r²SCAN predicts that MnFe2 [Immm] has a density of states at the Fermi level of 0.67 per eV per atom. r²SCAN predicts that Ca2CuF6 [Cmce, No. 64] (at 300 kelvin) has a third-order anharmonic force in classically sampled thermal configurations as a percent of the harmonic force of 20, a four-phonon scattering as a percentage of all scattering of heat-carrying phonons of 13 and a Wigner coherence term as a percentage of total κL of 16. PBEsol predicts that TiIr7 [Fm-3m, No. 225] (remark: without LO-TO splitting) has a highest phonon wavenumber at q = 0 (without LO–TO splitting) of 217 cm⁻¹. r²SCAN gives the 99Ru Mössbauer spectrum of KRuInH6 [P312] a δ(Ru) relative to metallic Ru of -0.20 mm/s, a signed quadrupole coupling constant (QCC) of Ru of 0.03 mm/s, a Vzz(Ru) of 0.39 ×10²¹ V/m² and a Ru quadrupolar asymmetry parameter ηQ of 0.00.